DFT results

NbOBr3 [P-421m] by r2SCAN+rVV10 -> conventional cell volume (Z = 4) 520.4 Å³
BaMg2 [P63/mmc] by MACE-MPA-0 (machine-learned potential) -> conventional cell volume (12 atoms) 404.5 Å³
Au3Cu [Pmm2] by MS-PBEl -> conventional cell volume (Z = 1) 63.46 Å³
Cr2Te3 [Ia-3] by r2SCAN -> conventional cell volume 2112 Å³, number of formula units Z 16
YSc3In2P3N3 [C2/m] by PBEsol -> conventional cell volume 414.5 Å³, number of formula units Z 2
Al6CoTaW [P2] by r2SCAN -> conventional cell volume (9 atoms) 134.0 Å³, volume per atom 14.89 Å³
BaS2SeZr [Pnma] by r2SCAN+rVV10 -> conventional cell volume 517.6 Å³, number of formula units Z 4
AgAuBr6Rb8 [Immm] by r2SCAN -> conventional cell volume 1354 Å³, number of formula units Z 2
CoMo4Nb [Cmm2] by SevenNet-l3i5 (machine-learned potential) -> conventional cell volume (12 atoms) 183.7 Å³
Ag3Ru2Sc3Zn4 [P4/mmm] by r2SCAN -> conventional cell volume (12 atoms) 195.4 Å³
NiPdPtRu [Pmmm] by PBE -> conventional cell volume (4 atoms) 55.82 Å³
Al3Ir2PtZr3 [P-62m] by r2SCAN -> conventional cell volume 157.1 Å³, number of atoms in the cell 9
Au4LaSn [F-43m] by PET-OMat-S (machine-learned potential) -> conventional cell volume 527.5 Å³, number of formula units Z 4
O4TiV2 [Cmmm] by r2SCAN+U -> conventional cell volume 154.8 Å³, number of atoms in the cell 14
AcAg2BSSe3 [P1] by r2SCAN -> conventional cell volume (8 atoms) 178.6 Å³
K2CeMnO4 [P2/m] by r2SCAN+U -> conventional cell volume 124.1 Å³, number of formula units Z 1, volume per atom 15.51 Å³